PBEsol+DMFT predicts that VGe2 [P6222] has a max. long-lived d moment (PM state) of 0.298 Bohr magnetons, a maximum short-time (τ = 0) d-shell moment of 1.909 Bohr magnetons and a quasiparticle mass enhancement of 1.299.
PBEsol+DMFT gives MgNb2C (magnesium niobium carbide) [R3m] a max. long-lived d moment (PM state) of 0.092 Bohr magnetons, a maximum short-time (τ = 0) d-shell moment of 1.720 Bohr magnetons and a quasiparticle mass enhancement of 1.095.
PBEsol+DMFT predicts that the Fe-Mn-Co-Al compound Fe2MnCo5Al4 [I4/mmm] has a max. long-lived d moment (PM state) of 2.554 Bohr magnetons and a maximum short-time (τ = 0) d-shell moment of 2.769 Bohr magnetons.
PBEsol+DMFT predicts that CaTiCl5 [C2/c] has a max. long-lived d moment (PM state) of 1.000 Bohr magnetons and a maximum short-time (τ = 0) d-shell moment of 1.395 Bohr magnetons.
PBEsol+DMFT predicts that the Ta-Co-Al compound TaCo2Al5 [I4/mmm] (pressurized to 6 GPa) has a max. long-lived d moment (PM state) of 0.095 Bohr magnetons, a maximum short-time (τ = 0) d-shell moment of 1.289 Bohr magnetons and a quasiparticle mass enhancement of 1.269.
PBEsol+DMFT predicts that Ni2N [P42/mnm] has a max. long-lived d moment (PM state) of 0.133 Bohr magnetons, a maximum short-time (τ = 0) d-shell moment of 1.111 Bohr magnetons and a quasiparticle mass enhancement of 1.446.
PBEsol+DMFT predicts that CaFeOS [P21] has a max. long-lived d moment (PM state) of 3.770 Bohr magnetons and a maximum short-time (τ = 0) d-shell moment of 3.803 Bohr magnetons.
PBEsol+DMFT predicts that the Ti-Mn-Co-Sn compound TiMnCo4Sn2 [P4/mmm] (1/1 SL) has a max. long-lived d moment (PM state) of 3.552 Bohr magnetons and a maximum short-time (τ = 0) d-shell moment of 3.702 Bohr magnetons.
PBEsol+DMFT predicts that IrPdNi2Si2 [P4mm] has a max. long-lived d moment (PM state) of 0.032 Bohr magnetons, a maximum short-time (τ = 0) d-shell moment of 0.958 Bohr magnetons and a quasiparticle mass enhancement of 1.132.
PBEsol+DMFT predicts that scandium at the germanium position (Sc_Ge) in MnGaGe (manganese gallium germanide) [P4/nmm] (1/8 substitution) has a max. long-lived d moment (PM state) of 2.665 Bohr magnetons and a maximum short-time (τ = 0) d-shell moment of 3.067 Bohr magnetons.
PBEsol+DMFT gives the Sc-Mn-Ni compound Sc2MnNi3 [Cmmm] (under uniaxial strain of +1.6% in the [001] direction) a max. long-lived d moment (PM state) of 3.394 Bohr magnetons and a maximum short-time (τ = 0) d-shell moment of 3.565 Bohr magnetons.